Simulation summary

Y2Mg3Cd5 intermetallic (Amm2) by optB88-vdW → unit cell volume 480.1 Å³, number of formula units Z 2, volume per atom 24.00 Å³
indium gallium aluminum arsenide InGaAl10As12 (Amm2) by SevenNet-l3i5 (machine-learned potential) → unit cell volume 1158 Å³, number of formula units Z 2
CoAg intermetallic (P4mm) by MACE-MPA-0 (machine-learned potential) → unit cell volume 87.68 Å³, number of atoms in the cell 6
cubic SrZrO3 (Pm-3m) by PBEsol → unit cell volume 70.57 Å³, number of atoms in the cell 5
samarium bismuth antimonide Sm2BiSb (R-3m) by r²SCAN → unit cell volume (hexagonal axes, 12 atoms) 388.2 Å³
rubidium indium antimonide Rb3In2Sb2 (Immm) by PBEsol → unit cell volume 564.2 Å³, number of atoms in the cell 14
Sc2S2Se (I-4m2) by LDA → unit cell volume 228.1 Å³, number of atoms in the cell 10, volume per atom 22.81 Å³
barium chromium cobalt arsenide Ba4CrCoAs4 (P-1) by r²SCAN → unit cell volume (Z = 2) 606.8 Å³
Sr4PdPt4Cd intermetallic (C2/m) by r²SCAN → unit cell volume 478.4 Å³, number of formula units Z 2
BiSbSe3 (Cc) by PET-OMAD-S (machine-learned potential) (remark: doubtful: it relaxed to a cell whose proportions differ from the given one's by over 8%) → unit cell volume 535.8 Å³, number of atoms in the cell 20, volume per atom 26.79 Å³
stannite silver zinc tin sulfide by vdW-DF3-opt1 → unit cell volume 359.5 Å³, number of formula units Z 2, volume per atom 22.47 Å³
lanthanum telluride La10Te9 (R-3m) by r2SCAN+rVV10 → unit cell volume (hexagonal axes) 1971 Å³, number of atoms in the cell 57
magnesium beryllium lead phosphide MgBePb2P4 (I-4) by SevenNet-0 (machine-learned potential) → unit cell volume (16 atoms) 392.9 Å³
ZrPt8 intermetallic (I4/mmm) by PBEsol → unit cell volume (18 atoms) 277.5 Å³, volume per atom 15.42 Å³
K2SiO3 (P21/c) by SCAN → unit cell volume 1187 Å³, number of formula units Z 12, volume per atom 16.49 Å³
Y2Ir3Al9 intermetallic (Cmcm) by r²SCAN → unit cell volume 925.7 Å³, number of formula units Z 4
fcc cobalt by MACE-MPA-0 (machine-learned potential) → unit cell volume (4 atoms) 43.60 Å³
rhodium silicide (RhSi) (P21/c) by PBE → unit cell volume (8 atoms) 108.7 Å³, volume per atom 13.59 Å³
anti-Ruddlesden-Popper Sr4P2O (I4/mmm) by PBE → unit cell volume 375.2 Å³, number of atoms in the cell 14
La2Ni8SiGe (Immm) by PBEsol → unit cell volume (24 atoms) 337.3 Å³
Sr2CuO2F2 (I4/mmm) by optB86b-vdW+U → unit cell volume 197.7 Å³, number of atoms in the cell 14
V5Cr3 intermetallic (P4/mmm) by PET-OMat-S (machine-learned potential) → unit cell volume (8 atoms) 101.1 Å³
yttrium actinium scandium oxide YAc2ScO6 (R3) by r²SCAN → unit cell volume (hexagonal axes) 450.9 Å³, number of formula units Z 3, volume per atom 15.03 Å³
MoRu intermetallic (P4/mmm) by PBEsol → unit cell volume 28.60 Å³, number of atoms in the cell 2
cesium nickel arsenide CsNi2As2 (I4/mmm) by r²SCAN → unit cell volume 229.2 Å³, number of formula units Z 2
CrRh3O6 (R-3m) by r2SCAN+U → unit cell volume (hexagonal axes) 314.4 Å³, number of formula units Z 3
Cd3ZnSTeSe2 (Amm2) by PBEsol → unit cell volume 435.1 Å³, number of atoms in the cell 16
potassium sodium phosphide K2NaP (Cmcm) by MS1 → unit cell volume (Z = 4) 494.2 Å³
vanadium manganese phosphide VMn5P4 (Cmc21) by PBE → unit cell volume (40 atoms) 492.8 Å³
strontium technetium oxide SrTcO3 (Imma) by r²SCAN → unit cell volume (20 atoms) 247.6 Å³, volume per atom 12.38 Å³
zirconium titanium germanide Zr4Ti2Ge3 (Amm2) by SevenNet-l3i5 (machine-learned potential) → unit cell volume 348.2 Å³, number of atoms in the cell 18, volume per atom 19.35 Å³
NbTiGa6 intermetallic (C2/m) by PET-MAD-S 1.6 (machine-learned potential) → unit cell volume 248.2 Å³, number of formula units Z 2